DFT results

compound, space group, theory, remark, mixing energy relative to VRu and CrRu in the Pm-3m structure [meV/atom]
V3CrRu4, Im-3m, WC, doubtful: it includes the strain energy of another functional's geometry, -24.48